Simulation summary

[DFT-r2SCAN] PdTe5 (space group C2/m), +2% biaxial strain in the (001) plane: maximum distance from Te to its first-shell neighbors = 3.711 Å, out-of-plane strain normal to (001) = -1.640 %